First-principles data

| Crystal | Symmetry | Case | Method | Intragranular κ_lat along the a axis (grain size 100 nm) [W m⁻¹ K⁻¹] | Single-grain lattice thermal conductivity κl (b axis, 100 nm grain) [W m⁻¹ K⁻¹] | c-axis lattice thermal conductivity of a single 100 nm grain [W m⁻¹ K⁻¹] |
|---|---|---|---|---|---|---|
| trigonal Mg₂NiO₃ | P3̄m1 | calculated at 300 K | r²SCAN+U | 18 | 18 | 9.1 |
| monoclinic GaVO₄ | C2/m | calculated at 300 K | r²SCAN | 2.9 | 5.8 | 2.5 |
| trigonal CoPtF₆ | P3̄1c | calculated at 300 K | r²SCAN+U | 3.9 | 3.9 | 5.8 |
| orthorhombic La₂Al₂GeS₈ | Cmc2₁ | calculated at 300 K | r²SCAN | 1.4 | 1.6 | 0.92 |
| orthorhombic BaPdS₂ | Cmcm | calculated at 300 K | r²SCAN+rVV10 | 1.5 | 1.3 | 2.6 |
| rhombohedral NiIrF₆ | R3̄ | calculated at 600 K | r²SCAN+U | 3.7 | 3.7 | 4.9 |
| Hg2Cd2ZnTe5 | I-4m2 | at 300 K | r²SCAN+rVV10 | 0.74 | 0.74 | 0.35 |
| tsumgallite (GaO(OH)) | - | calculated at 600 K | r²SCAN | 3.3 | 6.7 | 3.5 |
| hexagonal MnInO₃ | P6₃cm | calculated at 600 K | r²SCAN+U | 2.3 | 2.3 | 2.8 |
| Al2Sn(BO3)2F2 | I41/amd | at 600 K | r²SCAN | 1.9 | 1.9 | 1.6 |
| tetragonal ordered Sn₀.₂₅Ge₀.₂₅Si₀.₅ | I4̄2d | calculated at 300 K | r²SCAN | 14 | 14 | 12 |
| Mg2Sn3O8 | C2/m | at 600 K | r²SCAN | 2.4 | 4.5 | 5.3 |
| MnAs2O6 | P-31m | at 300 K | r²SCAN+U | 12 | 12 | 4.6 |
| orthorhombic NaMgF₃ | Pnma | calculated at 300 K | r²SCAN | 3.1 | 3.4 | 3.3 |
| tetragonal Li₂HgGeSe₄ | I4̄2m | calculated at 300 K | r²SCAN+rVV10 | 1.4 | 1.4 | 0.83 |
| tetragonal SrThP₂S₈ | P4₂/mbc | calculated at 600 K | r²SCAN+rVV10 | 0.59 | 0.59 | 0.88 |
| NiO2 | R-3m | at 300 K | r²SCAN+U+rVV10 | 140 | 140 | 2.3 |
| tetragonal LiYF₄ | I4₁/a | calculated at 600 K | r²SCAN | 2.3 | 2.3 | 3.0 |
| tetragonal SrGaAlSe₄ | P4/nbm | calculated at 300 K | r²SCAN+rVV10 | 1.5 | 1.5 | 3.1 |
| monoclinic BiInSeS₂ | P2₁/m | calculated at 300 K | r²SCAN+rVV10 | 0.62 | 1.3 | 0.75 |
| orthorhombic Ca₃Fe₂N₄ | Imm2 | calculated at 600 K | r²SCAN | 1.3 | 2.2 | 1.1 |
| monoclinic FePO₄ | - | calculated at 300 K | r²SCAN+U | 1.8 | 1.8 | 2.1 |
| monoclinic Ca₂NiTeO₆ | P2₁/c | calculated at 600 K | r²SCAN+U | 2.5 | 2.4 | 2.6 |
| monoclinic MgTiSiO₅ | Cc | calculated at 600 K | r²SCAN | 2.3 | 2.9 | 2.5 |
| trigonal Ca₂Ga₂Se₂S₃ | P3̄m1 | calculated at 300 K | r²SCAN+rVV10 | 8.5 | 8.5 | 0.73 |
| tetragonal TiGeO₄ | I4̄m2 | calculated at 300 K | r²SCAN | 15 | 15 | 8.0 |
| monoclinic AgAuSe₄ | P2/c | calculated at 300 K | r²SCAN | 1.0 | 0.53 | 1.4 |
| orthorhombic HoSeF | Pnma | calculated at 300 K | r²SCAN | 2.1 | 5.0 | 2.4 |
| monoclinic SrFe₂O₄ | P2₁/m | calculated at 600 K | r²SCAN+U | 3.5 | 3.2 | 2.0 |
| rhombohedral PdGeF₆ | R3̄ | calculated at 300 K | r²SCAN | 4.4 | 4.4 | 5.7 |
| CrTeS4 | P2/m | at 600 K | r²SCAN+rVV10 | 4.7 | 7.1 | 0.61 |
| orthorhombic BaMgMnS₃ | Cmcm | calculated at 300 K | r²SCAN | 1.7 | 1.0 | 1.1 |